In the lab, SrTiO3 (Pm-3m) shows a bulk modulus of 174.1 GPa (adiabatic). revTPSS predicts that cubic perovskite strontium titanium oxide has a bulk modulus B of 180 GPa.
PBEsol gives InAl2PSb2 [Imm2] a bulk modulus B of 58 GPa.
r2SCAN predicts that CrCo6Ga5 [Cmmm] has a bulk modulus B of 183 GPa.
r²SCAN+rVV10 gives In4Ge3O12 [P-1] a bulk modulus B of 172 GPa.
r²SCAN+rVV10 gives K2Mn3Po4 [Ibam] a bulk modulus B of 20 GPa.
r2SCAN gives ZrNbAl6 [P4/mmm] a bulk modulus B of 122 GPa.
In the lab, NbIr (P4/mmm) shows a bulk modulus of 301 GPa (CuAu type). r²SCAN+D4 gives NbIr [P4/mmm] a bulk modulus B of 281 GPa.
r2SCAN gives YZrZn2 [P4/mmm] a bulk modulus B of 83 GPa.
r2SCAN gives CaAgAu [C2/m] a bulk modulus B of 66 GPa.
r2SCAN gives AgCr2O4 [Fd-3m] a bulk modulus B of 178 GPa.
PET-OMat-S (machine-learned potential) predicts that TiNi3AlGa [Pmm2] (remark: doubtful) has a bulk modulus B of 153 GPa.
r²SCAN+rVV10 predicts that magnesium indium selenide [P-42m] has a bulk modulus B of 37 GPa.
LDA gives rock-salt ScP [Fm-3m] a bulk modulus B of 110 GPa.
PBEsol predicts that ScGe2NbO8 [I-4] has a bulk modulus B of 216 GPa.
r2SCAN predicts that Hf2Ti3C4 [C2/m] has a bulk modulus B of 203 GPa.
r²SCAN+U gives Cr5O12 [Ia-3d] a bulk modulus B of 65 GPa.
r2SCAN predicts that BiMgTi(PO4)3 [R3c] has a bulk modulus B of 108 GPa.
r2SCAN gives Nb2Ru6B [Fm-3m] a bulk modulus B of 290 GPa.
r²SCAN+rVV10 gives Sr2In2Bi2P [C2/m] a bulk modulus B of 38 GPa.
r2SCAN predicts that MnFePt6 [P4/mmm] has a bulk modulus B of 237 GPa.
r2SCAN predicts that PtCu6Au [P4/mmm] has a bulk modulus B of 176 GPa.
r2SCAN predicts that Zr3Mn7Fe2 [R-3m] has a bulk modulus B of 90 GPa.
r2SCAN predicts that SrCuOSe [P63mc] has a bulk modulus B of 63 GPa.
r2SCAN predicts that BiPtTeO6 [P-31c] has a bulk modulus B of 139 GPa.
rVV10 predicts that GeSb2Se4 [R-3m] has a bulk modulus B of 41 GPa.
r2SCAN predicts that La2YGa [Cmcm] has a bulk modulus B of 33 GPa.
r2SCAN gives Sr2PtAuGa12 [I4/mmm] a bulk modulus B of 73 GPa.
r2SCAN gives Au4In2BiSb [I4/mmm] a bulk modulus B of 77 GPa.
r2SCAN predicts that Ca2HgN [P63/mmc] has a bulk modulus B of 43 GPa.
r2SCAN gives DyNi4Cd [F-43m] a bulk modulus B of 148 GPa.
r²SCAN+rVV10 gives K2NaInAs2 [Ibam] a bulk modulus B of 25 GPa.
r2SCAN gives Ca2GaSn [Amm2] a bulk modulus B of 42 GPa.